Computed values

Formula & Space group & Theory & Result \\
\hline
triclinic C₂H₄N₂O₄ & P1̄, No. 2 & r2SCAN + spin-orbit coupling & spin splitting of the valence band 0.00 meV; valence-band spin-splitting constant 0.00 eV Å; magnitude of the conduction-band spin splitting 0.00 meV; spin-splitting coefficient αCB 0.00 eV Å \\
C4H5NO2S2 & P212121 & r2SCAN + spin-orbit coupling & spin splitting of the valence band 0.00 meV; magnitude of the conduction-band spin splitting 1 meV \\
tetragonal Na₂LiAsS₄ & I4̄2m, No. 121 & r2SCAN + spin-orbit coupling & spin splitting of the valence band 0.00 meV; magnitude of the conduction-band spin splitting 0.00 meV \\
orthorhombic PSI & P2₁2₁2₁, No. 19 & r2SCAN + spin-orbit coupling & spin splitting of the valence band 0.00 meV; valence-band spin-splitting constant 0.10 eV Å; magnitude of the conduction-band spin splitting 67 meV; spin-splitting coefficient αCB 0.55 eV Å \\
Cs3SbO3 & P213 & r2SCAN + spin-orbit coupling & spin splitting of the valence band 0.00 meV; magnitude of the conduction-band spin splitting 3 meV \\
orthorhombic Cs₂AsH & Cmcm, No. 63 & r2SCAN + spin-orbit coupling & spin splitting of the valence band 0.00 meV; valence-band spin-splitting constant 0.00 eV Å; magnitude of the conduction-band spin splitting 0.00 meV; spin-splitting coefficient αCB 0.00 eV Å \\
α-calcium zinc phosphate & - & r2SCAN + spin-orbit coupling & spin splitting of the valence band 0.00 meV; valence-band spin-splitting constant 0.00 eV Å; magnitude of the conduction-band spin splitting 0.00 meV; spin-splitting coefficient αCB 0.00 eV Å \\
rhombohedral AgMgF₃ & R3̄c, No. 167 & r2SCAN + spin-orbit coupling & spin splitting of the valence band 0.00 meV; valence-band spin-splitting constant 0.00 eV Å; magnitude of the conduction-band spin splitting 0.00 meV; spin-splitting coefficient αCB 0.00 eV Å \\
monoclinic C₆H₁₇Ag₂N₃O₅S₂ & P2₁, No. 4 & r2SCAN + spin-orbit coupling & spin splitting of the valence band 7 meV; valence-band spin-splitting constant 0.07 eV Å; magnitude of the conduction-band spin splitting 0.00 meV \\
trigonal LuAgTe₂ & P3̄m1, No. 164 & r2SCAN + spin-orbit coupling & spin splitting of the valence band 0.00 meV; valence-band spin-splitting constant 0.00 eV Å; magnitude of the conduction-band spin splitting 0.00 meV; spin-splitting coefficient αCB 0.00 eV Å \\
orthorhombic Mg₂TiSiN₄ & Pmn2₁, No. 31 & r2SCAN + spin-orbit coupling & spin splitting of the valence band 0.00 meV; magnitude of the conduction-band spin splitting 0.00 meV; spin-splitting coefficient αCB 0.06 eV Å \\
orthorhombic TlCaBiO₄ & Imma, No. 74 & r2SCAN + spin-orbit coupling & spin splitting of the valence band 0.00 meV; valence-band spin-splitting constant 0.00 eV Å; magnitude of the conduction-band spin splitting 0.00 meV; spin-splitting coefficient αCB 0.00 eV Å \\
orthorhombic La₂NCl₂F & Ibam, No. 72 & r2SCAN + spin-orbit coupling & spin splitting of the valence band 0.00 meV; valence-band spin-splitting constant 0.00 eV Å; magnitude of the conduction-band spin splitting 0.00 meV; spin-splitting coefficient αCB 0.00 eV Å \\
monoclinic La₂O₂(SeO₄) & C2/c, No. 15 & r2SCAN + spin-orbit coupling & spin splitting of the valence band 0.00 meV; valence-band spin-splitting constant 0.00 eV Å; magnitude of the conduction-band spin splitting 0.00 meV; spin-splitting coefficient αCB 0.00 eV Å \\
beta-aluminium hydride & - & r2SCAN + spin-orbit coupling & spin splitting of the valence band 0.00 meV; valence-band spin-splitting constant 0.00 eV Å; magnitude of the conduction-band spin splitting 0.00 meV; spin-splitting coefficient αCB 0.00 eV Å \\
monoclinic Al₇BN₈ & Cm, No. 8 & r2SCAN + spin-orbit coupling & spin splitting of the valence band 0.00 meV; magnitude of the conduction-band spin splitting 0.00 meV \\
K7NbP4 & Pmn21 & r2SCAN + spin-orbit coupling & spin splitting of the valence band 0.00 meV; magnitude of the conduction-band spin splitting 0.00 meV \\
monoclinic RbLaTiSe₄ & P2₁/m, No. 11 & r2SCAN + spin-orbit coupling & spin splitting of the valence band 0.00 meV; valence-band spin-splitting constant 0.00 eV Å; magnitude of the conduction-band spin splitting 0.00 meV; spin-splitting coefficient αCB 0.00 eV Å \\
triclinic C₁₈H₁₂N₄ & P1̄, No. 2 & r2SCAN + spin-orbit coupling & spin splitting of the valence band 0.00 meV; valence-band spin-splitting constant 0.00 eV Å; magnitude of the conduction-band spin splitting 0.00 meV; spin-splitting coefficient αCB 0.00 eV Å \\
orthorhombic La₂MgZnSe₅ & Cmc2₁, No. 36 & r2SCAN + spin-orbit coupling & spin splitting of the valence band 0.00 meV; magnitude of the conduction-band spin splitting 0.00 meV \\
trigonal TlSb(AsO₄)₂ & P3̄, No. 147 & r2SCAN + spin-orbit coupling & spin splitting of the valence band 0.00 meV; valence-band spin-splitting constant 0.00 eV Å; magnitude of the conduction-band spin splitting 0.00 meV; spin-splitting coefficient αCB 0.00 eV Å \\
triclinic C₈H₁₄O₄ & P1, No. 1 & r2SCAN + spin-orbit coupling & spin splitting of the valence band 2 meV; magnitude of the conduction-band spin splitting 0.00 meV \\
orthorhombic Tl₂CdBr₃F & Immm, No. 71 & r2SCAN + spin-orbit coupling & spin splitting of the valence band 0.00 meV; valence-band spin-splitting constant 0.00 eV Å; magnitude of the conduction-band spin splitting 0.00 meV; spin-splitting coefficient αCB 0.00 eV Å \\
C7H7N5S & C2/c & r2SCAN + spin-orbit coupling & spin splitting of the valence band 0.00 meV; valence-band spin-splitting constant 0.00 eV Å; magnitude of the conduction-band spin splitting 0.00 meV; spin-splitting coefficient αCB 0.00 eV Å \\